Compound & Space group & Method & Result \\
\hline
orthorhombic In$_5$AlP$_4$Sb$_2$ & Pmm2 & PET-OMat-S (machine-learned potential) & volume of the conventional unit cell 341.6 Å³; number of atoms in the cell 12; volume per atom 28.46 Å³ \\
cubic Ir$_2$CuPt & Fm$\bar{3}$m & r2SCAN meta-GGA & unit cell volume (16 atoms) 224.9 Å³ \\
La2ZnTiO6 & P21/c & r2SCAN meta-GGA & volume of the conventional unit cell (Z = 2) 247.2 Å³ \\
rhombohedral ordered AlP$_{0.25}$As$_{0.25}$Sb$_{0.5}$ & R3m & DFT (PBEsol) & unit cell volume (hexagonal axes, 24 atoms) 605.7 Å³ \\
trigonal HgSe$_2$ & P3$_1$21 & r2SCAN meta-GGA & conventional cell volume 252.0 Å³; number of atoms in the cell 9; volume per atom 28.00 Å³ \\
trigonal Sr$_2$CdZnO$_2$Te$_2$ & P3m1 & LAK & conventional cell volume 206.4 Å³; number of formula units Z 1; volume per atom 25.79 Å³ \\
rhombohedral BaTa$_2$V$_2$O$_{11}$ & R$\bar{3}$m & r2SCAN+U & conventional cell volume (hexagonal axes) 755.0 Å³; number of formula units Z 3 \\
tetragonal holmium orthovanadate (HoVO$_4$) & I4$_1$/a & r2SCAN meta-GGA & cell volume V (24 atoms) 278.4 Å³; volume per atom 11.60 Å³ \\